Simulation summary

a-Zr69Ca19B7P5 (at.%) by r2SCAN (remark: a learned potential made the glass; the alloy has partly unmixed; this method failed its lab check) → total thermal conductivity at 300 K 3.97 W/(m K), electronic thermal conductivity at 300 K 3.49 W/(m K), vibrational thermal conductivity at 300 K 0.48 W/(m K)
a-Ca70Mg10Zr20 by r2SCAN (remark: a learned potential made the glass; the alloy has partly unmixed; this method failed its lab check) → total thermal conductivity at 300 K 6.84 W/(m K), electronic thermal conductivity at 300 K 6.43 W/(m K), vibrational thermal conductivity at 300 K 0.41 W/(m K)